With MACE-MPA-0 (machine-learned potential), we obtain for Bi3GaO [Pm-3m] a lowest zone-center optical phonon frequency (negative if imaginary) of -30.93 cm-1.
Calculations on ordered In0.5Ga0.25Al0.25As [P3m1] with r²SCAN yield a lowest zone-center optical phonon frequency (negative if imaginary) of 39.09 cm-1.
Calculations on chalcopyrite zinc tin arsenide [I-42d] with GGA-PBEsol yield a lowest zone-center optical phonon frequency (negative if imaginary) of 59.17 cm-1.
With rVV10, we obtain for BF2 [P21/c] (at 1 GPa) a lowest zone-center optical phonon frequency (negative if imaginary) of 41.88 cm-1.
Calculations on CsIO3 [Pmn21] with PBE0-1/3+SOC yield a lowest zone-center optical phonon frequency (negative if imaginary) of 39.53 cm-1.
Calculations on Ti5Pd [P4/mmm] with GGA-PBEsol yield a lowest zone-center optical phonon frequency (negative if imaginary) of 89.86 cm-1.
Calculations on Zr2PbGeS6Se2 [Cm] (at 1.5 GPa) with PET-OMat-S+D3(BJ) (machine-learned potential) yield a lowest zone-center optical phonon frequency (negative if imaginary) of 37.63 cm-1.
Calculations on In2Al3PAs4 [I-4m2] with r2SCAN+D3(BJ) yield a lowest zone-center optical phonon frequency (negative if imaginary) of 50.26 cm-1, a mean electronic dielectric constant ε∞ of 9.169 and a mean long-wavelength refractive index of 3.028.
Calculations on VTiCN [P2/m] with GGA-PBEsol yield a lowest zone-center optical phonon frequency (negative if imaginary) of 90.58 cm-1.
Calculations on ordered Sc0.5Ga0.5N [R-3m] (-1% uniaxial strain along [0001]) with GGA-PBEsol yield a lowest zone-center optical phonon frequency (negative if imaginary) of 140.4 cm-1, a direction-averaged lattice contribution to the thermal conductivity at 300 K of 11.84 W/mK, a κL perpendicular to c at 300 K of 12.63 W/mK, a c-axis phonon thermal conductivity κph at T = 300 K of 10.25 W/mK and an average lattice thermal conductivity of the isotopically pure crystal at 300 K of 11.92 W/mK.
With GGA-PBEsol, we obtain for HfGaSi [Imma] a lowest zone-center optical phonon frequency (negative if imaginary) of 33.17 cm-1.
Calculations on Zr2Co2Ag [Immm] (+1.5% biaxial strain in the (001) plane, other dimensions held) with r²SCAN yield a lowest zone-center optical phonon frequency (negative if imaginary) of 104.8 cm-1.
With GGA-PBEsol, we obtain for Cu2CdSnS2Se2 [C2] (+1.5% biaxial strain in the (001) plane) a lowest zone-center optical phonon frequency (negative if imaginary) of 52.89 cm-1.
Calculations on ordered Zr0.5Ti0.5Te2 [P2/m] (+1.2% biaxial strain in the (100) plane) with HSE06+D3(BJ) yield a lowest zone-center optical phonon frequency (negative if imaginary) of 64.02 cm-1.
With GGA-PBEsol, we obtain for Au2ZnGeTe4 [I-42m] a lowest zone-center optical phonon frequency (negative if imaginary) of 26.70 cm-1.
With GGA-PBEsol, we obtain for TiVGaAl [Pmmm] a lowest zone-center optical phonon frequency (negative if imaginary) of 185.4 cm-1.
Calculations on Sr2AgGa [P4/mmm] with GGA-PBEsol yield a lowest zone-center optical phonon frequency (negative if imaginary) of 71.74 cm-1.
Calculations on ordered GaSb0.4As0.6 [I-4m2] with PET-OMat-S (machine-learned potential) yield a lowest zone-center optical phonon frequency (negative if imaginary) of 46.83 cm-1.
With GGA-PBEsol, we obtain for rutile molybdenum dioxide [P42/mnm] (+3.6% shear strain between [110] and [001]) a lowest zone-center optical phonon frequency (negative if imaginary) of 145.0 cm-1.
Calculations on Sb2Se2Te [R3m] (-1% uniaxial strain along [0001]) with r2SCAN+D3(BJ) yield a lowest zone-center optical phonon frequency (negative if imaginary) of 46.06 cm-1.
Calculations on ω-zirconium with HSE yield a lowest zone-center optical phonon frequency (negative if imaginary) of 108.8 cm-1.
Calculations on BBr3 [P63/m] (at 2 GPa) with PET-OMAD-S+D3(BJ) (machine-learned potential) yield a lowest zone-center optical phonon frequency (negative if imaginary) of 44.40 cm-1.
With BEEF-vdW, we obtain for ordered RbGaSi0.5Ge0.5 [P-6m2] (+3% biaxial strain in the (0001) plane, other dimensions held) a lowest zone-center optical phonon frequency (negative if imaginary) of 46.60 cm-1.
With GGA-PBEsol, we obtain for In3Ga2P4Sb [R3m] a lowest zone-center optical phonon frequency (negative if imaginary) of 26.83 cm-1.